Simulation summary

Q: What does strained cells' levels (r2SCAN, without spin-orbit coupling) give for HgAlSbTe (R3m)?
A: The electron DP constant is 5.3 eV.

Task: estimate the r2SCAN+rVV10 result for HfSnO₃ (R3̄).
Answer: bulk modulus B 41 GPa

Task: estimate the r2SCAN result for ZrSnSi₂O₇ (C2).
Answer: bulk modulus (K) 117 GPa

Q: What does r2SCAN+rVV10 give for CsRbTiSe₂S (C2/m)?
A: The abs(CQ) for Rb is 8.53 MHz, the highest NQR transition frequency for Rb is 4.52 MHz, the Ti-site Vzz is 5.12 ×10²¹ V/m², the asymmetry parameter η of the Ti EFG tensor is 0.43, the abs(CQ) for Ti is 30.6 MHz and the highest NQR transition frequency for Ti is 6.43 MHz.

Task: estimate the DD-RSH-CAM result for I(Se) in LiGeSe₂ (P1̄) (lattice site 2i, frac. coords [0.26, 0.66, 0.07]) (remark: further charges may be stable).
Answer: E(+/−) - E_VBM 1.93 eV and E_CBM - E(+/−) 0.67 eV

Q: What does HSE06 give for Sr₂TeS (P6₃/mmc)?
A: The computed smallest direct band-gap energy Eg,dir is 3.08 eV, the computed E_gap with SO coupling is 2.11 eV and the computed lowest direct bandgap including spin-orbit interaction is 2.90 eV.

Task: estimate the r2SCAN+U result for Ca2NbWO6 (P21/c) (at 600 K).
Answer: κL ∥ a (within one 100 nm grain) 2.5 W m⁻¹ K⁻¹, lattice thermal conductivity along the b axis within a single 100 nm grain 2.5 W m⁻¹ K⁻¹ and phonon thermal conductivity in the c direction inside one 100 nm grain 2.4 W m⁻¹ K⁻¹

Q: What does r2SCAN+rVV10 give for Co(0001) on Ga2O3(010) (β-gallia structure)?
A: The interfacial distance is 1.59 Å.